Calculated properties

ordered Cs0.5K0.5SbO2 in C2
functional: r2SCAN meta-GGA
theoretical least direct gap with spin-orbit coupling: 2.76 eV

Ag3Pd5 intermetallic in Cm
functional: EAM (force field)
energy relative to the Imm2 order: -3.431 meV/atom

SnGeSiS6 in P2_1/c
functional: r²SCAN+rVV10
energy of formation: -0.54 eV/atom

L12 FePd3 in Pm-3m, (111) surface
functional: r2SCAN meta-GGA
surface energy: 1.62 J/m2